DFT results

crystal & symmetry & system & theory & mean surface energy [J/m²] & mean tensile surface stress averaged over directions [N/m] \\
\hline
Ti1 W7 & P4/mmm, tetragonal & (100) surface, TiW3-terminated, with 4 W beneath and, on the other side, terminated by 4 W, with TiW3 beneath & DFT (r2SCAN) & 3.38 & 4.4 \\